BLYP run on BaZnP2O7 (space group P-1) finished: calculated band gap = 4.29 eV
r2SCAN+U+rVV10 run on ScInCrCl6 (space group C2) finished: effective density of valence states at 300 K = 3.9e+20 per cm³, distance to the next valence band of its spin = 0.61 eV, distance to the valence top of the other spin = 0.73 eV